Calculated properties

formula & space group & theory & result \\
\hline
CsSi & C2/c, monoclinic & r2SCAN+rVV10 & shear modulus μ 6 GPa; Young's modulus (Y) 16 GPa \\
BaAgAu2Ga & I-4m2, tetragonal & DFT (r2SCAN) & reflectivity for light of wavelength 450 nm 55 %; reflectivity for light of wavelength 550 nm 64 %; reflectivity for light of wavelength 633 nm 64 %; reflectivity for light of wavelength 650 nm 66 % \\
RhZn2In & I-4m2, tetragonal & vdW-DF2 & ΔHf -0.1 eV/atom \\
C2INO & P-1 & r2SCAN+D3(BJ) & cell volume per atom 21 Å^3/atom \\